MoK2OCl5 in No. 62 was studied in r²SCAN+U+rVV10, where its Mo–O nearest-neighbor distance equals 1.66 angstrom, its Mo–Cl nearest-neighbor distance equals 2.41 angstrom and its K–Cl nearest-neighbor distance equals 3.18 angstrom.

Within DFT (r2SCAN), CaYCu2 in P4/mmm is found to have an Y–Cu nearest-neighbor distance of 2.91 angstrom and a Ca–Cu nearest-neighbor distance of 3.18 angstrom.

intermetallic ScZrCd6 in No. 187 was studied in DFT (r2SCAN), where its nearest-neighbour Cd–Cd distance equals 3.04 angstrom, its Sc–Cd nearest-neighbor distance equals 3.04 angstrom and its Zr–Cd nearest-neighbor distance equals 3.04 angstrom.

Sr2ScNbO6 (strontium scandium niobium oxide) in No. 12 was studied in DFT (r2SCAN), where its Nb–O nearest-neighbor distance equals 1.99 angstrom, its Sc–O nearest-neighbor distance equals 2.09 angstrom and its Sr–O nearest-neighbor distance equals 2.52 angstrom.

Within r²SCAN+rVV10, Ag2CuRhCl6 (silver copper rhodium chloride) in No. 1 is found to have a Cu–Cl nearest-neighbor distance of 2.24 angstrom, a Rh–Cl nearest-neighbor distance of 2.33 angstrom and an Ag–Cl nearest-neighbor distance of 2.52 angstrom.

MnGaCr2Te6 in R3 was studied in r²SCAN+rVV10, where its Cr–Te nearest-neighbor distance equals 2.72 angstrom, its Ga–Te nearest-neighbor distance equals 2.73 angstrom and its Mn–Te nearest-neighbor distance equals 2.74 angstrom.

OsEuGeSi in No. 11 was studied in DFT (r2SCAN), where its Os–Si nearest-neighbor distance equals 2.39 angstrom, its Os–Ge nearest-neighbor distance equals 2.44 angstrom and its Eu–Si nearest-neighbor distance equals 3.00 angstrom.

Cu2YbCa2O4Cl2 in No. 139 was studied in DFT (r2SCAN), where its Cu–O nearest-neighbor distance equals 1.94 angstrom, its Yb–O nearest-neighbor distance equals 2.46 angstrom, its Ca–O nearest-neighbor distance equals 2.51 angstrom and its Cu–Cl nearest-neighbor distance equals 2.82 angstrom.

CeHICl in No. 186 was studied in r²SCAN+rVV10, where its Ce–H nearest-neighbor distance equals 2.35 angstrom, its Ce–Cl nearest-neighbor distance equals 2.90 angstrom and its H–I nearest-neighbor distance equals 3.19 angstrom.

Within DFT (r2SCAN), intermetallic ScMgRhIn3 in No. 51 is found to have a Mg–Rh nearest-neighbor distance of 2.63 angstrom, a Rh–In nearest-neighbor distance of 2.73 angstrom and a Sc–Rh nearest-neighbor distance of 2.79 angstrom.

Ag3BiO4 (silver bismuth oxide) in No. 218 was studied in DFT (r2SCAN), where its Ag–O nearest-neighbor distance equals 2.19 angstrom and its Bi–O nearest-neighbor distance equals 2.35 angstrom.

Na2MgPt2O6 in C2/m was studied in DFT (r2SCAN), where its Pt–O nearest-neighbor distance equals 2.03 angstrom, its Mg–O nearest-neighbor distance equals 2.05 angstrom and its Na–O nearest-neighbor distance equals 2.38 angstrom.

Within r²SCAN+U, Na6PuO6 (sodium plutonium oxide) in No. 148 is found to have a Pu–O nearest-neighbor distance of 2.09 angstrom and a Na–O nearest-neighbor distance of 2.29 angstrom.

Within r²SCAN+rVV10, ZnAmCl4 (zinc americium chloride) in No. 88 is found to have a Zn–Cl nearest-neighbor distance of 2.28 angstrom and an Am–Cl nearest-neighbor distance of 2.93 angstrom.

YNiRuB2 (yttrium nickel ruthenium boride) in No. 119 was studied in DFT (r2SCAN), where its Ni–B nearest-neighbor distance equals 2.08 angstrom, its Ru–B nearest-neighbor distance equals 2.08 angstrom and its Y–B nearest-neighbor distance equals 2.95 angstrom.

Within r²SCAN+rVV10, C2H5BrN6PbS in No. 14 is found to have a N–H nearest-neighbor distance of 1.02 angstrom, a C–N nearest-neighbor distance of 1.32 angstrom, a C–S nearest-neighbor distance of 1.71 angstrom, a H–Br nearest-neighbor distance of 2.42 angstrom and a Pb–N nearest-neighbor distance of 2.43 angstrom.

Within DFT (r2SCAN), intermetallic CrMnRh2 in No. 65 is found to have a Cr–Rh nearest-neighbor distance of 2.65 angstrom and a Mn–Rh nearest-neighbor distance of 2.65 angstrom.

La3B2N4 in No. 71 was studied in DFT (r2SCAN), where its B–N nearest-neighbor distance equals 1.48 angstrom and its La–N nearest-neighbor distance equals 2.55 angstrom.

NpTl2I4Br2 in No. 12 was studied in r²SCAN+U, where its Np–Br nearest-neighbor distance equals 2.74 angstrom, its Np–I nearest-neighbor distance equals 3.01 angstrom and its Tl–Br nearest-neighbor distance equals 3.45 angstrom.

Within DFT (r2SCAN), Rb2Cu4Cm4S9 in No. 12 is found to have a Cu–S nearest-neighbor distance of 2.34 angstrom, a shortest Cm–S bond length of 2.72 angstrom and a Rb–S nearest-neighbor distance of 3.24 angstrom.

SrAuZn2Ge (strontium gold zinc germanide) in No. 107 was studied in DFT (r2SCAN), where its Zn–Ge nearest-neighbor distance equals 2.57 angstrom, its Au–Ge nearest-neighbor distance equals 2.61 angstrom and its Sr–Ge nearest-neighbor distance equals 3.31 angstrom.

Within DFT (r2SCAN), VRh6Ge (vanadium rhodium germanide) in No. 123 is found to have a nearest-neighbour Rh–Rh distance of 2.64 angstrom, a V–Rh nearest-neighbor distance of 2.65 angstrom and a Rh–Ge nearest-neighbor distance of 2.69 angstrom.

KCeUS4 in Imma was studied in r²SCAN+rVV10, where its U–S nearest-neighbor distance equals 2.70 angstrom, its Ce–S nearest-neighbor distance equals 2.86 angstrom and its K–S nearest-neighbor distance equals 2.98 angstrom.

Mg3RhPt2In3 in P-62m was studied in DFT (r2SCAN), where its Rh–In nearest-neighbor distance equals 2.68 angstrom, its Pt–In nearest-neighbor distance equals 2.74 angstrom and its Mg–Pt nearest-neighbor distance equals 2.88 angstrom.

Within DFT (r2SCAN), intermetallic Sr2RhIrIn4 in No. 38 is found to have an Ir–In nearest-neighbor distance of 2.78 angstrom, a Rh–In nearest-neighbor distance of 2.78 angstrom, a Sr–Rh nearest-neighbor distance of 3.02 angstrom and a Sr–Ir nearest-neighbor distance of 3.05 angstrom.

Within r²SCAN+rVV10, InOBr in No. 59 is found to have an In–O nearest-neighbor distance of 2.13 angstrom and an In–Br nearest-neighbor distance of 2.67 angstrom.

Within r²SCAN+rVV10, CaLa4Te5 in I4/m is found to have a Ca–Te nearest-neighbor distance of 3.13 angstrom and a La–Te nearest-neighbor distance of 3.21 angstrom.

LiNiGa in P63/mmc was studied in DFT (r2SCAN), where its Ni–Ga nearest-neighbor distance equals 2.42 angstrom and its nearest-neighbour Li–Li distance equals 2.46 angstrom.

Within r²SCAN+rVV10, SnIrSe3 in P21/m is found to have an Ir–Se nearest-neighbor distance of 2.50 angstrom and a Sn–Se nearest-neighbor distance of 2.66 angstrom.

Within DFT (r2SCAN), intermetallic MgNiPt2 in No. 139 is found to have a Mg–Pt nearest-neighbor distance of 2.69 angstrom and a Ni–Pt nearest-neighbor distance of 2.69 angstrom.

YAm5N6 (yttrium americium nitride) in No. 12 was studied in DFT (r2SCAN), where its Am–N nearest-neighbor distance equals 2.48 angstrom and its Y–N nearest-neighbor distance equals 2.48 angstrom.

Within r²SCAN+rVV10, C14H10N2O2 in P-1 is found to have a C–H nearest-neighbor distance of 1.08 angstrom, a C–O nearest-neighbor distance of 1.21 angstrom, a C–N nearest-neighbor distance of 1.32 angstrom and a nearest-neighbour C–C distance of 1.38 angstrom.